AsCl5 (Pmmn) by r²SCAN+D4 -> unit-cell volume 342.6 Å³, number of formula units Z 2
cesium rubidium indium chloride Cs2RbInCl6 (No. 59) by r²SCAN+rVV10 -> unit cell volume 690.4 Å³, number of atoms in the cell 20
RhPt2Ga2 (P-3m1) by DFT-r2SCAN -> conventional cell volume 77.12 Å³, number of formula units Z 1
Hf$_{2}$ZrPt (P4/mmm) by DFT-r2SCAN -> unit-cell volume (4 atoms) 80.72 Å³
PbCdSTe (R3m) by DFT-HSE06 -> cell volume (hexagonal axes, 12 atoms) 401.1 Å³
Nb$_{3}$Fe$_{8}$Pt (R3m) by DFT-r2SCAN -> unit cell volume (hexagonal axes) 480.2 Å³, number of formula units Z 3
Zr$_{8}$Rh (I4/mmm) by DFT-HSE06 -> unit cell volume 387.9 Å³, number of atoms in the cell 18
MnO (manganese(II) oxide) (I$\bar{4}$m2) by r²SCAN+U -> cell volume 52.80 Å³, number of atoms in the cell 4
pilsenite (Bi4Te3) (R-3m) by r²SCAN+D4 -> cell volume V (hexagonal axes, Z = 3) 756.4 Å³
AgAsO$_{4}$ (C2/c) by r²SCAN+U -> cell volume (24 atoms) 359.0 Å³
CdGaAsO (R3m) by DFT-PBEsol -> volume of the unit cell (hexagonal axes) 232.0 Å³, number of atoms in the cell 12
Cr$_{2}$Co$_{2}$Ni$_{3}$Pt (Fmmm) by DFT-HSE06 (remark: doubtful: the cell isn't fully relaxed) -> unit cell volume 419.4 Å³, number of formula units Z 4
AlAs3BIn (No. 44) by DFT-PBEsol -> cell volume 252.9 Å³, number of atoms in the cell 12
ScAlN$_{2}$ (R$\bar{3}$m) by PET-OMat-S+D3(BJ) (machine-learned potential) -> unit cell volume (hexagonal axes) 116.7 Å³, number of formula units Z 3
POF (Pna2$_{1}$) by PET-OMat-S+D3(BJ) (machine-learned potential) -> unit cell volume (12 atoms) 208.2 Å³
PdPtGe$_{2}$ (Pmc2$_{1}$) by DFT-PBEsol -> unit cell volume (8 atoms) 128.1 Å³